## N₅ScZr₃ in Cmcm
PET-MAD, harmonic, on a structure that the potential relaxed and DFT didn't results
ω_upper/ω_lower of the lowest phonon gap (MLIP, 1 if none): 1
vibrational zero-point energy calculated with a machine learning force field: 67.8 meV/atom
vibrational entropy at 298 K from a machine-learning potential: 158.4 J/(mol K)